Computed values

When rhombohedral Zr₅P₂Te₄ in R3̄m, no. 166 is calculated with r2SCAN+rVV10, the optical reflectivity R at 450 nm is 46 %, the optical reflectivity R at 550 nm is 47 %, the optical reflectivity R at 633 nm is 48 % and the optical reflectivity R at 650 nm is 49 %.
We ran r2SCAN meta-GGA on L12 LaSn3 in Pm-3m and found that its bare Drude plasma energy is 7.14 eV, its lowest plasmon frequency is 13.57 eV, its plasmonic FOM (−Re ε/Im ε) at 633 nm is 0.64, its absorptance averaged over the solar spectrum in the opaque limit is 25 %, its visible transmittance T_vis at a film thickness of 10 nm is 19 % and its mean imaginary part of the interband dielectric function from 800 to 2500 nm is 41.
When monoclinic sulfur trioxide in P2₁/c, no. 14 (under biaxial strain of +2% in the (010) plane) is calculated with PET-OMAD-S+D3(BJ) (machine-learned potential), the frequency of the lowest Γ-point optical mode (negative values denote imaginary frequencies) is 35.42 cm^-1.
When trigonal SnPb₃Ge₄ (tin lead germanide) in P3m1, no. 156 is calculated with HSE06 hybrid DFT, the formation energy is 0.2 eV/atom.
When orthorhombic intermetallic La₃Ru₂Sn₂ in Immm, no. 71 is calculated with r2SCAN meta-GGA, the Bader volume averaged over La sites is 25.1 Å^3, the Bader volume averaged over Ru sites is 24.9 Å^3 and the Bader volume averaged over Sn sites is 34.8 Å^3.
We ran r2SCAN meta-GGA on cubic Tm₄S₃ (thulium sulfide) in Pm3̄m, no. 221 and found that its D_calc is 8.31 g/cm3, its E_compound − E_competing phases is 72 meV per atom and its DOS at the Fermi level is 0.39 per eV per atom.
When monoclinic Cs₂Pd₂ThTe₄ (cesium palladium thorium telluride) in C2/m, no. 12 is calculated with r2SCAN+rVV10, the number of 5p electrons per cesium atom in filled states is 6.0, the cesium 5p band centre (filled states only, Fermi level at zero) is -9.20 eV, the number of 4d electrons per palladium atom in filled states is 9.4, the palladium 4d band centre (filled states only, Fermi level at zero) is -2.49 eV, the number of 6d electrons per thorium atom in filled states is 2.5 and the number of 5f electrons per thorium atom in filled states is 0.6.
We ran r2SCAN meta-GGA on CoAs on 6H-SiC(0001) and found that its interfacial energy σ is 1.30 J m⁻².
We ran r2SCAN meta-GGA on tetragonal intermetallic Ca₃MgAg₂ in P4/mmm, no. 123 and found that its ε1 at 633 nm is -7.7 and its imaginary part of the dielectric function at 633 nm is 7.3.
When Siᵢ in tetragonal Hf₃SiO₈ in I4̄2m, no. 121 is calculated with r2SCAN with HSE06 band edges, the (4+/2+) thermodynamic transition level above the valence band edge is 4.38 eV, the (4+/2+) thermodynamic transition level below the conduction band edge is 1.93 eV, the (2+/0) thermodynamic transition level above the valence band edge is 4.50 eV, the (2+/0) thermodynamic transition level below the conduction band edge is 1.82 eV, the acceptor ionization energy (0/1−) is 4.57 eV and the (0/1−) thermodynamic transition level below the conduction band edge is 1.74 eV.
When the (11-1) surface of Fe6Ga5 in C2/m (ending in half a plane of Fe over Ga) is calculated with r2SCAN meta-GGA, the local magnetic moment of the topmost Fe atoms is 3.03 μ_B.
We ran r2SCAN meta-GGA on hexagonal Au₂NbVS₄ (gold niobium vanadium sulfide) in P6̄m2, no. 187 (remark: The state that began with all its spins parallel has lost its moments, and lies 56 meV per spin above this order in r2SCAN, which is far less than parallel spins do in the model. So its spins don't follow the model, and none of these values can be relied on) and found that its TCW is -1440 K.
When 3R-tungsten diselenide in R3m, no. 160 is calculated with r2SCAN+rVV10 shifted to the HSE06 gap, the calculated absorption threshold measured from the band-gap energy is 0.49 eV, the direct absorption edge (α = 10 μm⁻¹) is 2.04 eV, the direct optical absorption coefficient α at λ = 589 nm is 13 per μm and the ideal solar cell efficiency η (thickness L = 0.5 μm, direct absorption) is 15.8 %.
We ran r2SCAN meta-GGA on orthorhombic RuSi₂ (ruthenium silicide) in Cmce, no. 64 and found that its E_above_hull is 0.0 meV per atom, its atomization energy per atom is 5.78 eV/atom and its D_calc is 6.25 g/cm3.
We ran r2SCAN+rVV10 on rhombohedral Cs₃Ce₃SnSe₈ (cesium cerium tin selenide) in R3̄m, no. 166 and found that its magnitude of the spin contribution to the cerium magnetic moment in the presence of SOC is 0.81 μ_B and its net spin moment μS from a spin-orbit calculation is 2.38 μB per formula unit.
We ran r2SCAN+rVV10 on monoclinic LaO(O₂) in C2/m, no. 12 and found that its static dielectric constant is 21.